Calculated properties

Crystal & Space group & Method & Result \\
\hline
Ga4TeSeS2 & Pm, No. 6 & PET-OMat-S+D3(BJ) (machine-learned potential) & volume of the unit cell 196.3 Å³; number of atoms in the cell 8 \\
DyTiSi (dysprosium titanium silicide) & P4/nmm, No. 129 & MACE-MPA-0 (machine-learned potential) & unit-cell volume 120.9 Å³; number of atoms in the cell 6 \\
MgCd2Zn3O6 (magnesium cadmium zinc oxide) & P3m1, No. 156 & MACE-MPA-0 (machine-learned potential) & unit cell volume (Z = 1) 165.5 Å³ \\
Sb4N5 & I4/m, No. 87 & PET-OMat-S (machine-learned potential) & volume of the unit cell 276.2 Å³; number of atoms in the cell 18 \\